First-principles data

At the HSE06 level, the complex formed by substitutional germanium on the aluminum site and substitutional lithium on the aluminum site (Ge_Al–Li_Al) in aluminium nitride (remark: at or just beyond a band edge in HSE06) shows a (−1/−3) thermodynamic transition level above the valence band edge of 5.65 eV and a (−1/−3) thermodynamic transition level below the conduction band edge of -0.05 eV.